First-principles data

HSE06 + spin-orbit coupling predicts that electrons in Cu2CdGeSe4 (space group Pc) has a maximum PF/τ at 300 K of 1.7 ×10¹⁰ W/(m K² s), a maximum PF/τ at 600 K of 8.1 ×10¹⁰ W/(m K² s) and a maximum PF/τ at 900 K of 19 ×10¹⁰ W/(m K² s).